Formula & Space group & Theory & Result \\
\hline
Ag(O$_2$)F & No. 20 & r2SCAN & electrons per atom (filled shells, Ag 4d) 9.7; band centre from the valence band top (filled shells, Ag 4d) -1.59 eV; electrons per atom (filled shells, O 2p) 3.9; band centre from the valence band top (filled shells, O 2p) -5.80 eV; electrons per atom (filled shells, F 2p) 5.7; band centre from the valence band top (filled shells, F 2p) -3.00 eV \\
HfAg$_2$Zn$_3$ & No. 123 & r2SCAN & electrons per atom (filled shells, Hf 5d) 3.6; band centre from the Fermi level (filled shells, Hf 5d) -1.84 eV; electrons per atom (filled shells, Ag 4d) 9.9; band centre from the Fermi level (filled shells, Ag 4d) -5.34 eV; electrons per atom (filled shells, Zn 3d) 10; band centre from the Fermi level (filled shells, Zn 3d) -7.60 eV \\